DFT results

LDA gives delafossite ScCuO2 in R-3m a cell volume V (hexagonal axes) of 145.8 Å³ and a number of atoms in the cell of 12.

r2SCAN+rVV10 predicts that Sn4SbTe5 in I4/m has a cell volume V (20 atoms) of 629.0 Å³ and a volume per atom of 31.45 Å³.

rVV10 predicts that K2AgVS4 in Fddd has a cell volume V (Z = 8) of 1642 Å³.

LDA gives delta-tungsten mononitride in P-6m2 a cell volume V (2 atoms) of 19.68 Å³.